DFT results

r2SCAN shifted to the HSE06 gap gives GdCoH3 (space group Cmcm) a calculated energy difference ΔE (absorption onset minus band gap) of 0.49 eV, a direct absorption onset at α = 10 μm⁻¹ of 1.27 eV, a direct contribution to the absorption coefficient at 589 nm of 36 per μm and a η_max of an ideal 0.5 μm thick solar cell (direct transitions only) of 4.8 %.
r2SCAN shifted to the HSE06 gap predicts that K2PdRh2O6 (space group C2/m) has a calculated energy difference ΔE (absorption onset minus band gap) of 0.16 eV, a direct absorption onset at α = 10 μm⁻¹ of 2.47 eV, a direct contribution to the absorption coefficient at 589 nm of 0.00 per μm and a η_max of an ideal 0.5 μm thick solar cell (direct transitions only) of 12.2 %.
r2SCAN+rVV10 shifted to the HSE06 gap gives K₃Ho₃ZrSe₈ (space group R-3m) (remark: 4f levels left out) a calculated energy difference ΔE (absorption onset minus band gap) of 0.18 eV, a direct absorption onset at α = 10 μm⁻¹ of 3.03 eV, a direct contribution to the absorption coefficient at 589 nm of 0.00 per μm and a η_max of an ideal 0.5 μm thick solar cell (direct transitions only) of 14.7 %.
r2SCAN+rVV10 shifted to the HSE06 gap predicts that Cs₂CaCdAs₂ (space group P-4m2) has a calculated energy difference ΔE (absorption onset minus band gap) of 0.14 eV, a direct absorption onset at α = 10 μm⁻¹ of 2.47 eV, a direct contribution to the absorption coefficient at 589 nm of 4.7 per μm and a η_max of an ideal 0.5 μm thick solar cell (direct transitions only) of 26.8 %.
r2SCAN shifted to the HSE06 gap with spin–orbit coupling gives AgBi₂CuO₂S₂ (space group P-4m2) a calculated energy difference ΔE (absorption onset minus band gap) of 0.32 eV, a direct absorption onset at α = 10 μm⁻¹ of 2.09 eV, a direct contribution to the absorption coefficient at 589 nm of 11 per μm and a η_max of an ideal 0.5 μm thick solar cell (direct transitions only) of 23.2 %.
r2SCAN+rVV10 shifted to the HSE06 gap gives Ni₃P₂Se₈ (space group P-3m1) a calculated energy difference ΔE (absorption onset minus band gap) of 0.04 eV, a direct absorption onset at α = 10 μm⁻¹ of 1.93 eV, a direct contribution to the absorption coefficient at 589 nm of 16 per μm and a η_max of an ideal 0.5 μm thick solar cell (direct transitions only) of 30.6 %.
r2SCAN+rVV10 shifted to the HSE06 gap predicts that TlCuPdCl₆ (space group C2) has a calculated energy difference ΔE (absorption onset minus band gap) of 0.01 eV, a direct absorption onset at α = 10 μm⁻¹ of 1.85 eV, a direct contribution to the absorption coefficient at 589 nm of 14 per μm and a η_max of an ideal 0.5 μm thick solar cell (direct transitions only) of 30.3 %.
r2SCAN shifted to the HSE06 gap predicts that Bi₂CmO₄I (space group P4/mmm) has a calculated energy difference ΔE (absorption onset minus band gap) of 1.13 eV, a direct absorption onset at α = 10 μm⁻¹ of 3.87 eV, a direct contribution to the absorption coefficient at 589 nm of 0.00 per μm and a η_max of an ideal 0.5 μm thick solar cell (direct transitions only) of 2.1 %.
r2SCAN+rVV10 shifted to the HSE06 gap gives C₁₂H₉NO₃ (space group P-1) a calculated energy difference ΔE (absorption onset minus band gap) of 0.05 eV, a direct absorption onset at α = 10 μm⁻¹ of 3.77 eV, a direct contribution to the absorption coefficient at 589 nm of 0.00 per μm and a η_max of an ideal 0.5 μm thick solar cell (direct transitions only) of 11.0 %.
r2SCAN+rVV10 shifted to the HSE06 gap gives Rb2Sc2US6 (space group C2/m) a calculated energy difference ΔE (absorption onset minus band gap) of 0.02 eV, a direct contribution to the absorption coefficient at 589 nm of 0.00 per μm and a η_max of an ideal 0.5 μm thick solar cell (direct transitions only) of 7.0 %.
r2SCAN+rVV10 shifted to the HSE06 gap predicts that K₂IrBr₄F₂ (space group C2/m) has a calculated energy difference ΔE (absorption onset minus band gap) of 0.49 eV, a direct absorption onset at α = 10 μm⁻¹ of 2.13 eV and a η_max of an ideal 0.5 μm thick solar cell (direct transitions only) of 19.2 %.
r2SCAN shifted to the HSE06 gap predicts that LaRhIrO₆ (space group P-31c) has a calculated energy difference ΔE (absorption onset minus band gap) of 0.19 eV, a direct absorption onset at α = 10 μm⁻¹ of 1.28 eV and a η_max of an ideal 0.5 μm thick solar cell (direct transitions only) of 25.4 %.